Q: What does PET-OMat-S (machine-learned potential) give for ScAlTa$_2$O$_8$ (Imm2, No. 44)?
A: The lowest q = 0 optical phonon frequency ν$_{opt}$ (minus sign if imaginary) is 68.69 cm-1, the isotropic average of the lattice thermal conductivity tensor at 300 K is 6.430 W m-1 K-1 and the average lattice thermal conductivity of the isotopically pure crystal at 300 K is 6.432 W m-1 K-1.

Task: estimate the r2SCAN result for Dy$_6$TeO$_{12}$ (R$\bar{3}$, No. 148).
Answer: electron effective mass m* 0.83 m₀

Q: What does r2SCAN+rVV10 give for NaPrTe$_2$(0001) (R$\bar{3}$m, No. 166) (remark: 4f levels left out)?
A: The surface ionization energy is 3.58 eV.

Task: estimate the r2SCAN result for AcScO$_2$S (P4mm, No. 99).
Answer: energy above hull (E$_{hull}$) 57 meV per atom, cohesive energy per atom 6.61 eV per atom, mass per unit volume 5.78 g/cc and heat of formation with spin-orbit effects included -3.366 eV per atom

Q: What does r2SCAN+rVV10 give for PtAlCrSe$_4$ (P2$_1$/m, No. 11)?
A: The atomic volume is 22.9 A^3/atom.

Q: What does r2SCAN give for Y$_6$Pd$_2$Au (Immm, No. 71)?
A: The ε$_2$^inter(0.5 eV) is 60, the ε$_2$^inter(0.75 eV) is 48, the ε$_2$^inter(1 eV) is 40, the ε$_2$^inter(1.25 eV) is 34, the ε$_2$^inter(1.5 eV) is 24 and the ε$_2$^inter(2 eV) is 19.

Task: estimate the r2SCAN+DMFT at 600 K with a fixed double counting result for L12 MnPt3 (Pm-3m).
Answer: magnetic-ion PDOS normalized to the total DOS at the poorer DMFT gap edge (0 when the gap is absent or determined by a wide band) 0.00 % and DMFT lasting moment m averaged over the Mn sites 3.91 Bohr magnetons

Q: What does r2SCAN+U+rVV10 give for rokühnite (FeCl$_2$·2H$_2$O)?
A: The V$_{zz}$(H) is 3.70 ×10²¹ V/m², the η$_Q$(H) is 0.14, the absolute value of eQV_zz/h at the hydrogen nucleus is 0.256 MHz, the position of the highest-frequency peak in the hydrogen NQR spectrum is 0.201 MHz, the V$_{zz}$(Cl) is 3.63 ×10²¹ V/m² and the η$_Q$(Cl) is 0.84.

Task: estimate the HSE06 result for 2H delafossite CuCrO$_2$ (↑↑↓↓).
Answer: magnetic moment per atom 0.00 μB/atom

Q: What does r2SCAN give for BiGa$_2$Al(BO$_3$)$_4$ (C2, No. 5)?
A: The hole mass along the b-axis is 1.6 m₀, the hole effective mass along a direction 16° from [10$\bar{1}$] is 1.6 m₀ and the hole effective mass along a direction 4° from [101] is 4.3 m₀.

Q: What does r2SCAN give for a neutral Ge-on-As antisite in Sc$_{10}$Ge$_3$As$_3$ (P$\bar{6}$2m, No. 189) (supercell of 32 atoms)?
A: The density of states within about 0.4 eV of the Fermi energy is 0.658 states/eV per atom.

Q: What does r2SCAN give for La$_2$YIn$_3$ (P4/mmm, No. 123)?
A: The ρλ along the worst axis is 48.9 ×10⁻¹⁶ Ω m².